Simulation summary

Within GGA-PBEsol, Ni2AgAu (P2/m, No. 10) is found to have a net moment of 0.18 μB per atom.

Within r²SCAN, Ti3SiB4 (P-6m2, No. 187) is found to have a net moment of 0.00 μB per atom.